DFT results

compound, symmetry, system, method, remark, result
In6Sr5Y, Immm, -, r²SCAN, -, intensity reflection coefficient at 450 nm 60 %; intensity reflection coefficient at 550 nm 59 %; intensity reflection coefficient at 633 nm 60 %; intensity reflection coefficient at 650 nm 60 %
Cl2Cs4FH, P2/m, -, r²SCAN+rVV10, -, number of 5p electrons per cesium atom in filled states 6.0; occupied Cs 5p band center relative to the valence band maximum -7.88 eV; number of 1s electrons per hydrogen atom in filled states 1.6; occupied H 1s band center relative to the valence band maximum -0.10 eV; number of 3p electrons per chlorine atom in filled states 5.8; occupied Cl 3p band center relative to the valence band maximum -2.30 eV
MgSnP, R-3m, "(0001) surface, 9.1 Å film", r²SCAN, -, mean nearest-neighbour (NN) spacing 2.550 angstrom; slab thickness d between the centres of the outermost atoms 6.299 angstrom; separation of the closest pair of atoms 2.535 angstrom
Al3As4Ga2P, Imm2, pressure: 1 GPa, PBEsol+D3, -, atomic volume 22.0 Å3/atom
Ag2Pd2Zn, I4/mmm, -, r²SCAN, -, atomic volume 15.4 Å3/atom
CHg2LaOs2, P4/mmm, -, LDA, -, atomic volume 17.5 Å3/atom
Fe3Ni, Immm, -, r²SCAN, -, CIE L* 78; a* 3; b* value 2; chroma in the CIE L*a*b* colour space 3
NiPd2Cu, Fm-3m, -, r²SCAN, -, volume magnetization μ0M 0.31 T; P(EF) -77 %
Mg3Fe2O7, Cmc21, -, r²SCAN+U, -, K0 160 GPa
Al2SbSc5, I4/mcm, -, r²SCAN, -, 3d-projected local density of states at the Fermi level per eV per scandium atom 0.95; 3p-projected local density of states at the Fermi level per eV per aluminum atom 0.20; 5s-projected local density of states at the Fermi level per eV per antimony atom 0.011; 5p-projected local density of states at the Fermi level per eV per antimony atom 0.042
HK3MoOS4, Pmn21, -, r²SCAN+rVV10, -, mean Bader charge on potassium atoms 0.84 e; mean Bader charge on molybdenum atoms 1.94 e; mean Bader charge on oxygen atoms -0.99 e; mean Bader charge on hydrogen atoms -0.08 e; mean Bader charge on sulfur atoms -0.85 e
Nb2CrPt9, P4/mmm, -, r²SCAN, -, magnitude of CQ(Cr) 7.76 MHz; highest NQR transition frequency for Cr 3.88 MHz
YSc2, C2/m, -, r²SCAN, -, intraband plasma frequency 1.78 eV; Fermi velocity vF (rms) 2.14 ×10⁵ m/s; figure of merit ρ0λ 34.2 ×10⁻¹⁶ Ω m²; lowest free-carrier plasma energy 1.23 eV; maximum plasma frequency 2.41 eV; electrical resistivity times electron mean free path (ρ·λ) for transport along the best axis 18.8 ×10⁻¹⁶ Ω m²
Ba8CaSr2, C2/m, -, r²SCAN, -, logarithmic volume derivative of the magnetic moment 0.45; bulk modulus 9.3 GPa
RhY6Zn5, Cmmm, -, r²SCAN, -, 400–700 nm absorption cross section per volume of a sphere in water in the small-particle limit 18 μm²/μm³; 700–1350 nm absorption cross section per volume of a sphere in water in the small-particle limit 7.6 μm²/μm³
Ca3CuIrO6, C2/c, -, r²SCAN, -, averaged Ca self-IFC 111 N/m; averaged Cu self-IFC 213 N/m; averaged Ir self-IFC 652 N/m; averaged O self-IFC 174 N/m
CoCrP3PdSr, C2/m, -, r²SCAN, -, magnetic moment per atom 0.00 μB per atom
Ga2Mg2S2Se3, P-3m1, at T = 300 K, r²SCAN+rVV10, -, lattice component of thermal conductivity (κl) 8.1 W m-1 K-1; phonon thermal conductivity of the isotopically pure crystal 8.4 W m-1 K-1; κph with boundary scattering for 100 nm grains 5.0 W m-1 K-1; thermal diffusivity of the lattice 4.7 mm²/s; volumetric heat capacity at constant volume 1.73 MJ/(m³ K); specific-heat-weighted anharmonic phonon linewidth in percent of frequency 1.8
"Ga–Si–In–Zn–O glass (23.6 at.% Ga, 9.3 at.% Si, 3.1 at.% In, 2.7 at.% Zn and 61.3 at.% O)", -, -, r²SCAN+rVV10, a learned potential made the glass, minimum thermal conductivity at 300 K (Cahill-Pohl model) 0.99 W m-1 K-1; Cahill minimum lattice thermal conductivity κ_min at high temperature 1.1 W m-1 K-1; longitudinal acoustic velocity 5.29 km/s; transverse speed of sound 2.84 km/s
Ba2In3Ga, Cm, -, r²SCAN, -, shear modulus G 25.7 GPa; Young's modulus of elasticity 62.1 GPa; Poisson's coefficient ν 0.21; crystallographic density Dx 6.16 g/cc; bulk modulus 35.1 GPa; universal anisotropy index A^U 0.37
Pt2Ge3 (100) [Pnma] on NiF2 (110) [P42/mnm], -, -, r²SCAN+rVV10, this method failed a lab check: work of separation, work of interfacial separation 0.82 J m⁻²
AuCuGe, P4/nmm, -, r²SCAN, -, copper electric field gradient (Vzz) 0.08 ×10²¹ V/m²; electric field gradient asymmetry η at the copper nucleus 0.00; magnitude of CQ(Cu) 0.443 MHz; highest NQR transition frequency for Cu 0.222 MHz; germanium electric field gradient (Vzz) -4.45 ×10²¹ V/m²; electric field gradient asymmetry η at the germanium nucleus 0.00
AuBaGdSe3, Cmcm, -, r²SCAN+rVV10, -, Pugh's ratio B/G 2.04; speed of longitudinal sound waves 3.39 km/s; transverse sound velocity 1.85 km/s; average sound velocity 2.06 km/s; ΘD 205 K; minimum lattice thermal conductivity 0.44 W m-1 K-1
"Zn–Al–Ga–O glass (22.2 at.% Zn, 15.1 at.% Al, 7.1 at.% Ga and 55.6 at.% O)", -, -, r²SCAN with HSE06's shift, a learned potential made the glass, optical constant n at 633 nm 1.847
CdCu3Rh2, Cmmm, -, r²SCAN, -, ΔEf 0.05 eV per atom
GaLaSe2, Pmn21, -, MS-PBEl, -, me* 0.58 m_e
Mg3Au4In, P4/mmm, -, r²SCAN, -, indium electric field gradient (Vzz) 0.72 ×10²¹ V/m²; electric field gradient asymmetry η at the indium nucleus 0.00; magnitude of CQ(In) 13.3 MHz; highest NQR transition frequency for In 2.22 MHz
F6GaRb3, Fm-3m, -, AFQMC on cohesion (with the RPA's size correction), -, auxiliary-field QMC cohesive energy E_coh 4.07 eV per atom; relative correlation contribution to the cohesive energy 28.9 %
FeLaO6VY, P21, -, r²SCAN+U, -, atomic volume 11.8 Å3/atom
EuMoF6, R-3, -, r²SCAN+U, -, calculated band gap of the insulating spin channel 7.82 eV
Zn (0001)–monolayer MoSSe (Se side down) interface, -, -, r²SCAN+rVV10, -, unrelaxed work of separation W_sep 0.473 J m⁻²; interlayer distance 3.22 angstrom; work function Φ of the contact 4.18 eV; vacuum-level shift ΔE_vac upon sheet adsorption 0.834 eV
SnGeTeSe glass (atomic ratio Sn:Ge:Te:Se = 13:48:23:16), -, -, r²SCAN+rVV10, a learned potential made the glass; this method failed its lab check; its conductivities tend to be low, κAF at 100 K 0.177 W m-1 K-1; κAF at 150 K 0.189 W m-1 K-1; κAF at 200 K 0.193 W m-1 K-1; κAF at 250 K 0.195 W m-1 K-1; κAF at 400 K 0.198 W m-1 K-1; κAF at 500 K 0.198 W m-1 K-1